SrBiO2Br in #11 by vdW-DF3-opt2 → magnetic moment per formula unit 0.00 μB
LaTeCl in P4/nmm by r2SCAN+D4 → magnetic moment per formula unit 0.00 μB
Ta2O5 in #82 by HSE06 hybrid DFT → magnetic moment per formula unit 0.00 μB
RbCrS2 in R3m by DFT (PBEsol) (remark: another spin order may be lower) → magnetic moment per formula unit 3.0 μB
Ga3Ge2 in #11 by r2SCAN meta-GGA → magnetic moment per formula unit 0.00 μB
MoO in #214 by r2SCAN meta-GGA → magnetic moment per formula unit 0.00 μB
Pd7Cu in #225 by r2SCAN meta-GGA → magnetic moment per formula unit 1.78 μB
CaB2O4 in Pbcn by r2SCAN+rVV10 → magnetic moment per formula unit 0.00 μB
Ba2AsF in #59 by r2SCAN meta-GGA → magnetic moment per formula unit 0.00 μB
NbCo3P2 in #11 by r2SCAN+rVV10 (remark: the magnetic order is undecided) → magnetic moment per formula unit 1.61 μB
Cs2Mo2O7 in P-1 by r2SCAN meta-GGA → magnetic moment per formula unit 0.00 μB
Mg3TeO6 in #206 by r2SCAN meta-GGA → magnetic moment per formula unit 0.00 μB